First-principles data

Calculations on tetragonal dichromium boride with SevenNet-0 (machine-learned potential) yield a volume of the unit cell (Z = 4) of 112.7 Å³.
Calculations on tetragonal Lu2Ta2W3Re2 (space group I4/mmm, tetragonal) with r2SCAN+rVV10 yield a unit cell volume (Z = 2) of 326.9 Å³.
With MACE-MPA-0 (machine-learned potential), we obtain for trigonal GaAlSb2 (space group P3m1, trigonal) a cell volume of 119.4 Å³, a number of atoms in the cell of 4 and a volume per atom of 29.86 Å³.
Calculations on monoclinic CoSn (space group P21/c, monoclinic) with r²SCAN yield a unit cell volume (Z = 4) of 122.7 Å³ and a volume per atom of 15.34 Å³.